AgMgP in P6_3/mmc by r²SCAN => states at the Fermi level 0.014 per eV per atom